First-principles data

1. Heusler Co2MnSi (space group Fm-3m): r2SCAN formation energy relative to the convex hull 0.0 meV atom⁻¹, cohesive energy (E_coh) 4.83 eV/atom, N(EF) 0.28 per eV per atom, bare linear specific-heat coefficient γb 2.60 mJ/(mol K²), density 7.66 g/cm^3
2. CaCo4As2 (space group P42/mnm), (100) surface, 14.4 Å film: PBEsol+DMFT γ 63.308 mJ/(mol K²)
3. YZnGe (space group P63/mmc): r2SCAN formation energy relative to the convex hull 35 meV atom⁻¹, cohesive energy (E_coh) 3.90 eV/atom, N(EF) 0.44 per eV per atom, bare linear specific-heat coefficient γb 3.12 mJ/(mol K²), density 6.22 g/cm^3
4. FeGaAl (space group I4mm): PBEsol+DMFT γ 2.154 mJ/(mol K²)
5. V2Ni6Pd (space group C2/m): r2SCAN formation energy relative to the convex hull 46 meV atom⁻¹, cohesive energy (E_coh) 4.76 eV/atom, N(EF) 0.82 per eV per atom, bare linear specific-heat coefficient γb 17.37 mJ/(mol K²), density 9.11 g/cm^3
6. Y2RhGa3 (space group P63/mmc), (10-10) slab, film thickness 4.7 Å: PBEsol+DMFT γ 14.226 mJ/(mol K²)
7. Ni3Sn2 with 5/12 of the Ni sublattice occupied by Au and 4/8 of the Sn sublattice by Zn: r2SCAN (remark: it fails the test of stability) relative volume change upon formation from the pure elements -3.69 %, ΔHf -0.173 eV/atom, signed distance to the convex hull of competing phases (negative if stable) 0.059 eV/atom
8. ZnNi2Sb (space group Fm-3m): PBEsol+DMFT γ 3.528 mJ/(mol K²)
9. Ca2PtZn3Ge4 (space group P-4m2): r2SCAN formation energy relative to the convex hull 69 meV atom⁻¹, cohesive energy (E_coh) 3.44 eV/atom, N(EF) 0.34 per eV per atom, bare linear specific-heat coefficient γb 8.0 mJ/(mol K²), density 6.68 g/cm^3, DFT+SOC formation energy -0.452 eV/atom
10. Ag2GaSnS4 (space group I-4): r2SCAN formation energy relative to the convex hull 95 meV atom⁻¹, cohesive energy (E_coh) 3.36 eV/atom, N(EF) 0.24 per eV per atom, bare linear specific-heat coefficient γb 4.56 mJ/(mol K²), density 4.61 g/cm^3, DFT+SOC formation energy -0.402 eV/atom
11. MnNi3S4 (space group P-43m), using the ZnNi3S4 cell parameters: PBEsol+DMFT γ 10.048 mJ/(mol K²)
12. BaMn3Se4 (space group P3121): PET-OMat, harmonic, at constant volume, on a structure that the potential relaxed and DFT didn't lattice specific heat Cv at 298 K (harmonic phonons, ML potential) 192.0 J/(mol K)
13. Sc8Ge3Te4S (space group R-3m): r2SCAN formation energy relative to the convex hull 10 meV atom⁻¹, cohesive energy (E_coh) 4.83 eV/atom, N(EF) 0.33 per eV per atom, bare linear specific-heat coefficient γb 12.5 mJ/(mol K²), density 5.08 g/cm^3, DFT+SOC formation energy -1.328 eV/atom
14. Zn2SnSiP4 (space group I-4): r2SCAN S_vib at 50 K 18.4 J/(mol K), S_vib at 100 K 61.6 J/(mol K), S_vib at 200 K 144.0 J/(mol K), S_vib at 298 K 208.0 J/(mol K), S_vib at 600 K 336.8 J/(mol K), S_vib at 1000 K 436.8 J/(mol K)
15. TiIrAgAl6 (space group P4mm): PBEsol+DMFT γ 8.829 mJ/(mol K²)
16. LiRu2B2 (space group P4/mbm): r2SCAN formation energy relative to the convex hull 0.0 meV atom⁻¹, cohesive energy (E_coh) 5.67 eV/atom, N(EF) 0.41 per eV per atom, bare linear specific-heat coefficient γb 4.80 mJ/(mol K²), density 8.01 g/cm^3